1. BiInTe2 in R3m, no. 160, (10-11) surface, top layer a half-occupied layer of Bi, then Te and, on the other side, top layer a half-occupied layer of Bi, then In: r2SCAN+rVV10 surface energy averaged over both terminations 0.44 J m-2, average isotropic surface stress (positive = tensile) 0.4 N/m
2. CGeHf3N in P-3m1, no. 164: r2SCAN hyperbolic spectral bandwidth Δ(ħω) 0.00 eV, ⟨ε2^inter⟩ (800–2500 nm) 43
3. GeNiO6Te in P-31c, no. 163, point defect Va(O)^0: r2SCAN+U change in total cell magnetization due to one vacancy 0.00 μB
4. VCrRhIr in Pmmm: r2SCAN ħω_p 4.07 eV, root-mean-square Fermi velocity 3.72 ×10⁵ m/s, resistivity–mean free path product (ρλ) 12.0 ×10⁻¹⁶ Ω m², ħω_p,min 3.82 eV, maximum Drude plasma frequency 4.39 eV, ρλ product along the best axis 11.1 ×10⁻¹⁶ Ω m²
5. TiNiPt2Al2 in Amm2: HSE12 N(E) within ~0.4 eV of EF 0.456 states/eV per atom
6. AuLu2O6Sc in P-1, no. 2: PBEsol mean atomic volume 12.3 A^3/atom
7. AlGeO3 in P-31m, no. 162, point defect Va(Al): r2SCAN with HSE06 band edges E_ZPL (electron capture, initial charge -2) 2.07 eV, relaxation energy for electron capture in charge state -2 0.87 eV, mean phonon energy Eph for capture of an electron by the -2 charge state 69 meV, lower limit of the Huang-Rhys parameter for electron capture at q = -2 12.6, classical CC-diagram barrier to nonradiative electron trapping by a defect of charge -2 0.41 eV, PL band maximum ħω_max for radiative capture of a CBM electron in charge state -2 1.20 eV
8. B4BaRh4 in P4_2/n, no. 86: r2SCAN ⟨ε2^inter⟩ (800–2500 nm) 24
9. SC16 GaAs in Pa-3: GFN1-xTB (tight binding) ΔE relative to the ZB phase 95.34 meV atom⁻¹
10. Bi2ClO4Pr in P4/mmm, no. 123: r2SCAN electron Fröhlich coupling constant 1.63, Eb (electron polaron) 74 meV, electron effective mass including polaronic renormalisation 0.41 mₑ, dimensionless Fröhlich hole–phonon coupling constant 3.37, hole polaron stabilization energy 157 meV, m* (hole polaron) 2.8 mₑ
11. As4Ga2SiZn in I-42m, no. 121: r2SCAN formation energy per atom -0.37 eV per atom
12. 67In2O3·21.7Ga2O3·11.3SnO2 glass: r2SCAN with HSE06's shift (remark: a learned potential made the glass) n (λ = 633 nm) 2.091